formula, symmetry, functional, result
V3Rh6Ga, P21/m, r2SCAN, distance to the convex hull 35 meV atom⁻¹; energy of cohesion 5.42 eV per atom; total DOS at the Fermi energy 0.54 per eV per atom; Sommerfeld constant without mass enhancement 12.7 mJ/(mol K²); theoretical density 10.27 g/cm^3
cobalt vanadium selenide (CoVSe4), "Cm, monoclinic", r²SCAN+rVV10, distance to the convex hull 31 meV atom⁻¹; energy of cohesion 4.03 eV per atom; total DOS at the Fermi energy 0.14 per eV per atom; Sommerfeld constant without mass enhancement 1.98 mJ/(mol K²); theoretical density 6.11 g/cm^3
Ti4RhAg intermetallic, "P4/mmm, tetragonal", r2SCAN, distance to the convex hull 13 meV atom⁻¹; energy of cohesion 4.85 eV per atom; total DOS at the Fermi energy 0.54 per eV per atom; Sommerfeld constant without mass enhancement 7.62 mJ/(mol K²); theoretical density 6.86 g/cm^3
K4Li4SeS3, I4mm, PBEsol, one-third of the trace of the high-frequency dielectric tensor 3.845; mean linear expansion coefficient α at 300 K 27.20 10⁻⁶/K; mean Gruneisen parameter ⟨γ⟩ (300 K) 1.364; CP(T = 300 K) 281.8 J/(mol K); standard entropy at 298.15 K 363.4 J/(mol K); direction-averaged n(0) 1.961
RuAl5, P-3m1, PBEsol+DMFT, γ 6.768 mJ/(mol K²)
vanadium tungsten gallium carbide (V4W2Ga3C3), "C2/c, monoclinic", r2SCAN, distance to the convex hull 34 meV atom⁻¹; energy of cohesion 5.89 eV per atom; total DOS at the Fermi energy 0.48 per eV per atom; Sommerfeld constant without mass enhancement 13.7 mJ/(mol K²); theoretical density 9.23 g/cm^3; formation energy with SOC -0.388 eV per atom
Fe5SbAs3, "Imm2, orthorhombic", PBEsol+DMFT, γ 91.26 mJ/(mol K²)
lanthanum ruthenium iridium boride (La2Ru2Ir3B4), "Fmmm, orthorhombic", r2SCAN, distance to the convex hull 0.0 meV atom⁻¹; energy of cohesion 6.78 eV per atom; total DOS at the Fermi energy 0.56 per eV per atom; Sommerfeld constant without mass enhancement 14.4 mJ/(mol K²); theoretical density 11.52 g/cm^3; formation energy with SOC -0.720 eV per atom
Hf2TiN, Cmmm, PBEsol+DMFT, γ 6.616 mJ/(mol K²)
lithium scandium oxide (LiSc2O3), "C2/m, monoclinic", "r²SCAN, harmonic, at constant volume", harmonic heat capacity CV at 298 K (r2SCAN) 119.4 J/(mol K)
hafnium vanadium magnesium carbide (HfV3Mg2C2), "P3m1, trigonal", PBEsol+DMFT, γ 24.392 mJ/(mol K²)
Mg4GaSn3 intermetallic, "Pmm2, orthorhombic", r2SCAN, distance to the convex hull 130 meV atom⁻¹; energy of cohesion 2.50 eV per atom; total DOS at the Fermi energy 0.35 per eV per atom; Sommerfeld constant without mass enhancement 6.56 mJ/(mol K²); theoretical density 4.56 g/cm^3; formation energy with SOC -0.070 eV per atom